Simulation summary

[optB86b-vdW] Sr-Ir-Cu compound Sr₂IrCu (R3m): unit cell volume (hexagonal axes, 12 atoms) = 363.0 Å³, volume per atom = 30.25 Å³
[r2SCAN meta-GGA] lithium dysprosium sulfide Li₅DyS₄ (R-3m): unit cell volume (hexagonal axes) = 1084 Å³, number of atoms in the cell = 60
[MACE-MPA-0 (machine-learned potential)] lead bismuth tantalum oxide Pb₂BiTaO₆ (P4/mmm): unit cell volume (10 atoms) = 156.3 Å³, volume per atom = 15.63 Å³
[r2SCAN+rVV10] Mn-Ga-Al compound MnGa₂Al₆ (P-62m): unit cell volume (Z = 1) = 137.6 Å³